1. Fr<sub>5</sub>Sb<sub>2</sub>Br<sub>12</sub> [C2/m]: r2SCAN+rVV10 energy above hull 81 meV/atom, states at Fermi level 0.34 per eV per atom, unenhanced Sommerfeld coefficient 15.2 mJ/(mol K²), density 4.10 g/cm³, formation energy with spin-orbit coupling -1.333 eV/atom